First-principles data

We ran DFT (PBEsol) on TaP (P-6m2) and found that its cell volume (2 atoms) is 30.95 Å³. When rock-salt HfN is calculated with DFT (PBE), the volume of the unit cell is 94.00 Å³ and the number of formula units Z is 4. We ran DFT (r2SCAN) on PbPoO₃ (R3m) and found that its unit cell volume (hexagonal axes, Z = 3) is 277.2 Å³ and its volume per atom is 18.48 Å³. When ZnLa₂Si₃ (Fmmm) is calculated with DFT (r2SCAN), the unit cell volume (Z = 8) is 1048 Å³. We ran SevenNet-l3i5 (machine-learned potential) on Hf2Mo3Fe (R-3m) and found that its volume of the conventional unit cell (hexagonal axes) is 310.4 Å³, its number of formula units Z is 3 and its volume per atom is 17.24 Å³. We ran DFT (r2SCAN) on BiAgRbCs (P2₁/m) and found that its unit cell volume is 336.2 Å³ and its number of formula units Z is 2. We ran DFT (r2SCAN) on SnPdF₈ (C2) and found that its cell volume (20 atoms) is 256.0 Å³. When hcp Ag (P6₃/mmc) is calculated with rSCAN, the cell volume V (2 atoms) is 34.50 Å³. We ran DFT (r2SCAN) on HgB4O7 (Pmn21) and found that its unit cell volume is 196.6 Å³ and its number of formula units Z is 2. We ran MACE-MPA-0 (machine-learned potential) on GaZn₂Li₂Sb (R3m) and found that its volume of the unit cell (hexagonal axes) is 351.1 Å³ and its number of atoms in the cell is 18. We ran DFT (PBE) on L12 Cu₃Pt and found that its unit cell volume is 51.80 Å³ and its number of formula units Z is 1. When V₂ZnO₄ (P1) is calculated with r²SCAN+U, the unit cell volume is 448.6 Å³ and the number of formula units Z is 6. We ran TM on ScAg2Ga (P4/mmm) and found that its volume of the conventional unit cell (Z = 1) is 72.11 Å³. When WC-type WN is calculated with LAK, the conventional cell volume is 20.97 Å³, the number of formula units Z is 1 and the volume per atom is 10.49 Å³. When BiPd₅Mg₄ (P4/mmm) is calculated with MACE-MPA-0 (machine-learned potential), the unit cell volume is 172.6 Å³, the number of formula units Z is 1 and the volume per atom is 17.26 Å³. When OsMnHf₂ (Fm-3m) is calculated with DFT (r2SCAN), the volume of the conventional unit cell is 263.4 Å³, the number of formula units Z is 4 and the volume per atom is 16.46 Å³. When AgK₃Br₄ (Pm-3m) is calculated with PET-OMAD-S (machine-learned potential), the volume of the unit cell is 250.1 Å³ and the number of formula units Z is 1. When orthorhombic K₃SbS₄ is calculated with DFT (PBE), the unit-cell volume is 985.0 Å³, the number of atoms in the cell is 32 and the volume per atom is 30.78 Å³. We ran DFT (r2SCAN) on NbTaO₄ (Cmmm) and found that its unit cell volume is 141.5 Å³ and its number of atoms in the cell is 12. We ran DFT (PBE) on chalcopyrite AlCuSe₂ (I-42d) and found that its unit cell volume (16 atoms) is 355.7 Å³ and its volume per atom is 22.23 Å³. We ran PET-MAD-S 1.6+D3(BJ) (machine-learned potential) on rhombohedral Se (R-3) (remark: doubtful: it relaxed to a cell whose proportions differ from the given one's by over 8%) and found that its volume of the unit cell (hexagonal axes, 18 atoms) is 495.6 Å³ and its volume per atom is 27.53 Å³. When Heusler AlCu₂Ti is calculated with HISS, the unit cell volume is 214.5 Å³, the number of formula units Z is 4 and the volume per atom is 13.41 Å³. We ran r²SCAN+rVV10 on Sn₄PoSe₃ (Pm-3m) and found that its volume of the unit cell (Z = 1) is 230.6 Å³. We ran DFT (r2SCAN) on Ga₂Te₃ (Cc) and found that its volume of the unit cell is 642.0 Å³, its number of formula units Z is 4 and its volume per atom is 32.10 Å³. When AlAuTi (Immm) is calculated with DFT (r2SCAN), the unit-cell volume is 194.2 Å³, the number of formula units Z is 4 and the volume per atom is 16.19 Å³. When SnGaY₂Ge (Pmmn) is calculated with DFT (r2SCAN), the unit cell volume is 232.4 Å³ and the number of formula units Z is 2. When PbBiRu (Fdd2) is calculated with PET-MAD-S 1.6 (machine-learned potential), the conventional cell volume (Z = 16) is 1158 Å³. When KMn2F7 (Cmmm) is calculated with DFT (r2SCAN) (remark: doubtful), the volume of the conventional unit cell is 274.1 Å³ and the number of formula units Z is 2. When Rb₂Cs₂OCl₂ (I4/mmm) is calculated with r²SCAN+rVV10, the unit cell volume is 493.4 Å³ and the number of atoms in the cell is 14. We ran DFT (PBEsol) on Cu₂Ca₂NAs (P-6m2) and found that its cell volume V is 98.77 Å³ and its number of atoms in the cell is 6. We ran DFT (PBE) on Nb₅HfN₆ (P-6m2) and found that its unit cell volume (Z = 1) is 131.4 Å³. We ran DFT (r2SCAN) on wurtzite BeSe (P63mc) and found that its unit cell volume (Z = 2) is 69.15 Å³.